Within DFT (PBEsol), Lu$_{10}$CuAu in #139 is found to have a frequency of the lowest Γ-point optical mode (negative values denote imaginary frequencies) of 44.65 1/cm. SrGa$_{2}$ in #191 (+3% uniaxial strain along [1-100]) was studied in MACE-MPA-0 (machine-learned potential), where its frequency of the lowest Γ-point optical mode (negative values denote imaginary frequencies) equals 83.53 1/cm. TiV$_{2}$Ru in #216 (at 9 GPa) was studied in PET-MAD-S 1.6 (machine-learned potential), where its frequency of the lowest Γ-point optical mode (negative values denote imaginary frequencies) equals 233.2 1/cm. TaNb$_{3}$Sn$_{2}$ in #38 was studied in r2SCAN meta-GGA, where its frequency of the lowest Γ-point optical mode (negative values denote imaginary frequencies) equals 96.87 1/cm.